| Compound | Symmetry | Theory | Result |
|---|---|---|---|
| SrNiTeO6 | P312 | r2SCAN+U | vibrational free energy at 50 K 74 meV atom⁻¹; vibrational free energy at 100 K 73 meV atom⁻¹; vibrational free energy at 200 K 65 meV atom⁻¹; vibrational free energy at 298 K 50 meV atom⁻¹; vibrational free energy at 600 K -30 meV atom⁻¹; vibrational free energy at 1000 K -189 meV atom⁻¹ |
| BaVAs2O8 | P2_1/c | r2SCAN+U | vibrational free energy at 50 K 73 meV atom⁻¹; vibrational free energy at 100 K 70 meV atom⁻¹; vibrational free energy at 200 K 59 meV atom⁻¹; vibrational free energy at 298 K 41 meV atom⁻¹; vibrational free energy at 600 K -50 meV atom⁻¹; vibrational free energy at 1000 K -225 meV atom⁻¹ |
| AgCuHgSiS4 | I-4 | r²SCAN | vibrational free energy at 50 K 37 meV atom⁻¹; vibrational free energy at 100 K 32 meV atom⁻¹; vibrational free energy at 200 K 11 meV atom⁻¹; vibrational free energy at 298 K -20 meV atom⁻¹; vibrational free energy at 600 K -155 meV atom⁻¹; vibrational free energy at 1000 K -393 meV atom⁻¹ |
| Sr3MgSi2O8 | C2/c | r²SCAN | vibrational free energy at 50 K 73 meV atom⁻¹; vibrational free energy at 100 K 72 meV atom⁻¹; vibrational free energy at 200 K 62 meV atom⁻¹; vibrational free energy at 298 K 44 meV atom⁻¹; vibrational free energy at 600 K -43 meV atom⁻¹; vibrational free energy at 1000 K -213 meV atom⁻¹ |
| Ba2CaPd3O6 | Fmmm | r²SCAN | vibrational free energy at 50 K 52 meV atom⁻¹; vibrational free energy at 100 K 49 meV atom⁻¹; vibrational free energy at 200 K 35 meV atom⁻¹; vibrational free energy at 298 K 13 meV atom⁻¹; vibrational free energy at 600 K -94 meV atom⁻¹; vibrational free energy at 1000 K -292 meV atom⁻¹ |
| GaAl2N3 | Cm | r²SCAN | vibrational free energy at 50 K 92 meV atom⁻¹; vibrational free energy at 100 K 91 meV atom⁻¹; vibrational free energy at 200 K 87 meV atom⁻¹; vibrational free energy at 298 K 78 meV atom⁻¹; vibrational free energy at 600 K 18 meV atom⁻¹; vibrational free energy at 1000 K -113 meV atom⁻¹ |
| Ga2TeSeS | Cc | r2SCAN+rVV10 | vibrational free energy at 50 K 30 meV atom⁻¹; vibrational free energy at 100 K 25 meV atom⁻¹; vibrational free energy at 200 K 4 meV atom⁻¹; vibrational free energy at 298 K -29 meV atom⁻¹; vibrational free energy at 600 K -171 meV atom⁻¹; vibrational free energy at 1000 K -418 meV atom⁻¹ |
| YSb3S6 | P21/m | r2SCAN+rVV10 | vibrational free energy at 50 K 33 meV atom⁻¹; vibrational free energy at 100 K 29 meV atom⁻¹; vibrational free energy at 200 K 9 meV atom⁻¹; vibrational free energy at 298 K -21 meV atom⁻¹; vibrational free energy at 600 K -155 meV atom⁻¹; vibrational free energy at 1000 K -392 meV atom⁻¹ |
| TmBi | Fm-3m | r2SCAN+rVV10 | vibrational free energy at 50 K 15 meV atom⁻¹; vibrational free energy at 100 K 7 meV atom⁻¹; vibrational free energy at 200 K -24 meV atom⁻¹; vibrational free energy at 298 K -68 meV atom⁻¹; vibrational free energy at 600 K -246 meV atom⁻¹; vibrational free energy at 1000 K -542 meV atom⁻¹ |
| Ba2GaSnAs | P2_1/m | r2SCAN+rVV10 | vibrational free energy at 50 K 18 meV atom⁻¹; vibrational free energy at 100 K 10 meV atom⁻¹; vibrational free energy at 200 K -20 meV atom⁻¹; vibrational free energy at 298 K -62 meV atom⁻¹; vibrational free energy at 600 K -234 meV atom⁻¹; vibrational free energy at 1000 K -523 meV atom⁻¹ |
| InNbO4 | Pnc2 | r²SCAN | vibrational free energy at 50 K 68 meV atom⁻¹; vibrational free energy at 100 K 66 meV atom⁻¹; vibrational free energy at 200 K 58 meV atom⁻¹; vibrational free energy at 298 K 42 meV atom⁻¹; vibrational free energy at 600 K -42 meV atom⁻¹; vibrational free energy at 1000 K -209 meV atom⁻¹ |
| Pb2CdBr6 | P-3 | r2SCAN+rVV10 | vibrational free energy at 50 K 14 meV atom⁻¹; vibrational free energy at 100 K 5 meV atom⁻¹; vibrational free energy at 200 K -29 meV atom⁻¹; vibrational free energy at 298 K -75 meV atom⁻¹; vibrational free energy at 600 K -260 meV atom⁻¹; vibrational free energy at 1000 K -566 meV atom⁻¹ |
| C15 CaNi2 | Fd-3m | r²SCAN | vibrational free energy at 50 K 32 meV atom⁻¹; vibrational free energy at 100 K 29 meV atom⁻¹; vibrational free energy at 200 K 12 meV atom⁻¹; vibrational free energy at 298 K -16 meV atom⁻¹; vibrational free energy at 600 K -144 meV atom⁻¹; vibrational free energy at 1000 K -373 meV atom⁻¹ |
| Na2Ca2(CO3)3 | Amm2 | r²SCAN | vibrational free energy at 50 K 97 meV atom⁻¹; vibrational free energy at 100 K 95 meV atom⁻¹; vibrational free energy at 200 K 86 meV atom⁻¹; vibrational free energy at 298 K 70 meV atom⁻¹; vibrational free energy at 600 K -9 meV atom⁻¹; vibrational free energy at 1000 K -165 meV atom⁻¹ |
| GeS | P6_3mc | r2SCAN+rVV10 | vibrational free energy at 50 K 34 meV atom⁻¹; vibrational free energy at 100 K 29 meV atom⁻¹; vibrational free energy at 298 K -22 meV atom⁻¹; vibrational free energy at 600 K -158 meV atom⁻¹; vibrational free energy at 1000 K -397 meV atom⁻¹ |
| Fe(IO3)3 | P63 | r²SCAN | vibrational free energy at 50 K 64 meV atom⁻¹; vibrational free energy at 100 K 61 meV atom⁻¹; vibrational free energy at 200 K 49 meV atom⁻¹; vibrational free energy at 298 K 29 meV atom⁻¹; vibrational free energy at 600 K -69 meV atom⁻¹; vibrational free energy at 1000 K -255 meV atom⁻¹ |